Simulation summary

* ScAlN2(100) [Pmc21] [wurtzite (11-20)]/Ca2Si(100) [Pnma]: r²SCAN+rVV10 interface separation energy 0.935 J m-2, shortest interfacial contact distance 2.28 Å, interface dipole potential step ΔV 0.925 eV
* BaTiO3(100) [Amm2]/LaCuO2(01-12) [R-3m]: r²SCAN+rVV10 interface separation energy 1.61 J m-2, shortest interfacial contact distance 1.84 Å, interface dipole potential step ΔV 0.644 eV
* NbAs(001) [I41md]/Gd3NbO7(111) [Cmcm], coincidence cell 4: r²SCAN+rVV10 (remark: this method failed a lab check: work of separation) interface separation energy 0.551 J m-2
* Fm-3m Ag(100) on Immm Na2PtO2(011), fit 4: r²SCAN+rVV10 (remark: this method failed a lab check: work of separation) interface separation energy 0.661 J m-2
* Pm-3m NdB6(111) on P-6m2 WC(11-20): r²SCAN+rVV10 interface separation energy 3.38 J m-2, shortest interfacial contact distance 1.65 Å, work function of the film minus that of the substrate -0.64 eV
* P-3m1 NiTe2(0001) on Pnma ZrGe(110): r²SCAN+rVV10 interface separation energy 1.17 J m-2, shortest interfacial contact distance 2.73 Å, work function of the film minus that of the substrate 0.66 eV
* Zr2Se(100) [Pnnm]/La2Hf2O7(110) [Fd-3m]: r²SCAN+rVV10 (remark: this method failed a lab check: work of separation) interface separation energy 0.74 J m-2
* V2B3(010) [Cmcm]/RuSi(100) [P213]: r²SCAN+rVV10 (remark: this method failed a lab check: work of separation) interface separation energy 4.56 J m-2